PBEsol predicts that CoNi2 (Immm) has a ρ(300 K) of 2 μΩ cm.

r²SCAN gives AgPd₄Y (#216) a ρ(300 K) of 29 μΩ cm.

r²SCAN gives AuCu3-type In₃Sc (#221) a ρ(300 K) of 15 μΩ cm.

PBEsol predicts that Au4PdIn (C2/m) has a ρ(300 K) of 7 μΩ cm.

r²SCAN gives NiRh₂Mg₃ (#65) a ρ(300 K) of 6 μΩ cm.

PBEsol predicts that Au₂LaSrSb₂ (#164) has a ρ(300 K) of 98 μΩ cm.

r²SCAN gives Al₉LaSr₂ (#166) a ρ(300 K) of 37 μΩ cm.

r²SCAN gives Al₃Pd₅ (#55) a ρ(300 K) of 22 μΩ cm.